Computed values

When a slab model of the (100) surface of RuZn3 (about 7 Å thick, with cadmium in place of the outermost zinc) is calculated with DFT-PBEsol, the work function is 4.56 eV.

When conduction-band electrons in monoclinic Sb3O4Cl (space group #13) is calculated with HSE06+SOC, the Seebeck coefficient at 600 K (doping 1e+18 per cm³) is -684 μV/K, the Seebeck coefficient at 600 K (doping 1e+19 per cm³) is -486 μV/K, the Seebeck coefficient at 600 K (doping 1e+20 per cm³) is -292 μV/K and the Seebeck coefficient at 600 K (doping 1e+21 per cm³) is -132 μV/K.

When LiAg2(BF4)F2 (space group P1) is calculated with DFT-r2SCAN, the energy above hull is 55 meV/atom, the cohesive energy is 4.20 eV/atom and the density is 4.55 g/cm³.

When orthorhombic Cu3Ag2Sn (space group #38) (+2.4% [100] uniaxial strain) is calculated with DFT-r2SCAN, the volume is 15.3 Å³/atom.

When monoclinic RbNaFeCl4 (space group #4) is calculated with DFT-HSE06, the theoretical least direct gap is 3.76 eV.

When a vacancy–vacancy defect pair (V(Ca)–V(Ca)) in α-CaF2 is calculated with DFT-HSE06 (remark: the host may rearrange around v_Ca–v_Ca(-1); the host may rearrange around v_Ca–v_Ca(-2)), the transition level above valence band (-1/-2) is 1.77 eV and the transition level below conduction band (-1/-2) is 7.68 eV.

We ran r2SCAN+rVV10 with HSE06 band edges on a strontium-for-silver substitution in monoclinic AgCuGa2Te2Se2 (space group #5) (at the chemical potential limit most favorable to the defect) and found that its formation energy with Fermi level at valence band top (charge +1) is 1.21 eV, its formation energy with Fermi level at valence band top (charge 0) is 2.39 eV and its formation energy with Fermi level at valence band top (charge -1) is 3.73 eV.

When tetragonal Zr6FeZn (space group #139) is calculated with DFT-r2SCAN, the log moment slope with log volume is 2.03 and the hydrostatic bulk modulus is 101 GPa.